Simulation summary

crystal	space group	case	observed	method	remark	result
Mg2In3VS8	R-3m	-	-	DFT (r2SCAN)	-	elastic modulus c11 123 GPa; elastic modulus c12 57.2 GPa; elastic modulus c13 47.2 GPa; elastic modulus c33 127 GPa; elastic modulus c44 23.6 GPa; elastic modulus c14 10.4 GPa
Ba6PdN	C2/m	-	-	r2SCAN+rVV10	-	layer-to-layer distance in the crystal 6.71 Å; nearest atom-pair distance across the interlayer gap 4.63 Å
Fe5Ni	C2/m	(010) surface, 10.9 Å film	-	hybrid DFT (HSE06)	not the ground state; doubtful: it includes the strain energy of another functional's geometry	surface energy 0.77 J m⁻²
CrF3	C2/m	-	-	r2SCAN+U+rVV10	-	spontaneous magnetization 0.71 T
Ti4CN3	R-3m	-	-	r2SCAN, from the Fermi surface	-	⟨ħω_p⟩ 6.15 eV
Hg3SnTe2Cl6	C2/m	-	-	r2SCAN+rVV10	-	average Bader volume per Hg atom 28.2 Å3; average Bader volume per Sn atom 12.4 Å3; average Bader volume per Te atom 35.8 Å3; average Bader volume per Cl atom 29.9 Å3
Sc4PdZn3	P4/mmm	-	-	DFT (r2SCAN)	-	hyperbolic bandwidth 0.00 eV; average interband dielectric loss factor ε″ over the 800–2500 nm band 18
Mg3Ga2S6	R3	electrons	-	HSE06 with spin–orbit coupling	-	thermopower at room temperature for a doping level of 1e+18 cm⁻³ -357 uV/K; thermopower at room temperature for a doping level of 1e+19 cm⁻³ -172 uV/K; thermopower at room temperature for a doping level of 1e+20 cm⁻³ -51 uV/K
MgGeO3	R32	-	MgGeO3 (ilmenite, R-3): bulk modulus = 195 GPa (diamond-anvil powder XRD)	rigid-ion Morse (force field)	-	bulk modulus B_0 197 GPa
clinopyroxene NaInGe2O6	-	-	-	DFT (r2SCAN)	-	calculated slope of the minimum direct gap vs. ln(V/V_0) -3.67 eV; hydrostatic bulk modulus 81.2 GPa
CuAuAl2Te4	I-4	-	-	r2SCAN+rVV10	-	average on-site IFC (Cu) 65 N/m; average on-site IFC (Au) 55 N/m; average on-site IFC (Al) 134 N/m; average on-site IFC (Te) 133 N/m
FeSnNi6	P4/mmm	-	-	MACE-MPA-0 (machine-learned potential)	-	bulk modulus B_0 187 GPa
NaYSn	P4/nmm	-	-	DFT (r2SCAN)	-	calculated bandgap energy 0.00 eV
CsNaS	P4/nmm	n-type carriers	-	r2SCAN with spin–orbit coupling	-	(S²σ/τ)_max at room temperature 5.6 ×10¹⁰ W/(m K² s); (S²σ/τ)_max at T = 600 K 15 ×10¹⁰ W/(m K² s); (S²σ/τ)_max at T = 900 K 25 ×10¹⁰ W/(m K² s)
Y3Cu3Si	C2/m	-	-	DFT (r2SCAN)	-	Y-4d N(E_F) per eV per Y atom 1.00; Cu-3d N(E_F) per eV per Cu atom 0.096; Si-3p N(E_F) per eV per Si atom 0.29
MgCd2ZnTe4	I-4	-	-	HSE06+D3	-	calculated direct band gap 2.28 eV; calculated band gap with SOC 1.98 eV; density ρ 5.43 g/cc; E_compound − E_competing phases 22 meV per atom